DFT results

According to r²SCAN+rVV10, PdBr3 (space group C2/c) has a conventional cell volume (Z = 8) of 833.0 Å³.
According to r2SCAN, LiAg₂SbSeS₃ (space group P2₁/c) has a unit-cell volume (Z = 4) of 781.8 Å³ and a volume per atom of 24.43 Å³.
At the HSE06 level, Th₂NAsO (space group P3m1) shows a volume of the conventional unit cell of 98.58 Å³, a number of formula units Z of 1 and a volume per atom of 19.72 Å³.
At the PET-OMat-S (machine-learned potential) level, CaAgYZn (space group P4mm) shows a cell volume V of 97.46 Å³ and a number of formula units Z of 1.
At the MACE-MPA-0 (machine-learned potential) level, CoFe (space group P21/m) shows a conventional cell volume (Z = 2) of 46.41 Å³.
According to PBE, ordered Co₂Hf₀.₅Ti₀.₅Ge₂ (space group Cmmm) has a unit cell volume (20 atoms) of 288.1 Å³.
According to MACE-MPA-0 (machine-learned potential), Ti₄AuAsN₂ (space group P-6m2) has a unit-cell volume of 106.3 Å³ and a number of formula units Z of 1.
According to r2SCAN, Na₂AgBiO₄ (space group P2₁/m) has a unit cell volume (16 atoms) of 226.4 Å³.
At the PBEsol level, Pb4MgS5 (space group R-3m) shows a unit cell volume (hexagonal axes) of 721.6 Å³, a number of formula units Z of 3 and a volume per atom of 24.05 Å³.
At the r2SCAN level, Sc₂Hf₂O₇ (space group Fd-3m) shows a unit-cell volume of 1052 Å³ and a number of atoms in the cell of 88.
According to r²SCAN+rVV10, C₁₀H₈N₂Se (space group P-1) has a volume of the conventional unit cell (Z = 2) of 430.5 Å³ and a volume per atom of 10.25 Å³.
At the PBEsol level, MgAg₂TiS₄ (space group I-4) shows a unit cell volume of 351.4 Å³, a number of atoms in the cell of 16 and a volume per atom of 21.96 Å³.
According to PET-OMAD-S (machine-learned potential), Ga₄Al₂AsN₃P₂ (space group C2) has a cell volume of 366.3 Å³ and a number of atoms in the cell of 24.
At the r2SCAN level, Zr₃PdZn₂ (space group P4/mmm) shows a unit-cell volume of 110.4 Å³ and a number of atoms in the cell of 6.
According to PBEsol, SnCd₂ZnO₄ (space group Imma) has a unit-cell volume of 422.9 Å³ and a number of formula units Z of 4.
At the PBE0 level, KLa₃Lu₂Ti₂O₁₂ (space group Pn-3) shows a cell volume V (Z = 2) of 534.4 Å³ and a volume per atom of 13.36 Å³.
At the PET-OMAD-S (machine-learned potential) level, ordered Ta₀.₅Nb₀.₅C (space group C2/c) shows a unit-cell volume of 351.6 Å³ and a number of atoms in the cell of 32.
At the r2SCAN level, LaPt₅Sn (space group R-3m) shows a unit cell volume (hexagonal axes) of 789.2 Å³ and a number of formula units Z of 6.
At the r2SCAN level, K2IrCl2Br4 (space group C2/m) shows a cell volume V (18 atoms) of 521.6 Å³ and a volume per atom of 28.98 Å³.
According to SG4, Y₆CP₂S₃ (space group C2/m) has a cell volume (24 atoms) of 486.0 Å³ and a volume per atom of 20.25 Å³.
According to PBE+U, KAgV3O7 (space group Fmmm) has a unit cell volume of 1196 Å³, a number of atoms in the cell of 96 and a volume per atom of 12.46 Å³.
At the r²SCAN+rVV10 level, Mg₂Ga₂Te₂S₃ (space group P-3m1) shows a unit cell volume of 215.0 Å³ and a number of atoms in the cell of 9.
According to PBEsol, Pd₆NiAl₂ (space group Fmmm) has a volume of the conventional unit cell (Z = 4) of 495.6 Å³.
At the PBE level, Zr₃BSb (space group Pm-3m) shows a unit cell volume of 99.55 Å³ and a number of formula units Z of 1.
According to PBEsol, Ba₆As₄BiSb (space group P31m) has a conventional cell volume (Z = 1) of 453.6 Å³.
According to PET-OMAD-S (machine-learned potential), YPd₄Cu₂Ga (space group R-3m) has a volume of the unit cell (hexagonal axes, 24 atoms) of 360.7 Å³.
At the r2SCAN level, CaF₂ (space group P4/nmm) shows a cell volume (Z = 2) of 76.20 Å³ and a volume per atom of 12.70 Å³.
According to HSE06, CaLaPdZn (space group F-43m) has a cell volume V (16 atoms) of 396.6 Å³.
According to r2SCAN, chalcopyrite ZnGeAs₂ (space group I-42d) has a volume of the conventional unit cell of 360.5 Å³, a number of formula units Z of 4 and a volume per atom of 22.53 Å³.
At the PBEsol level, Cs₂MgZnAg₂S₄ (space group C222) shows a cell volume of 517.1 Å³ and a number of formula units Z of 2.
At the r2SCAN level, Hf₂Rh₂SnTe (space group P-4m2) shows a cell volume (Z = 1) of 123.3 Å³.
At the HSE06 level, La₈OsV₇O₃₂ (space group P1) shows a cell volume (48 atoms) of 672.0 Å³.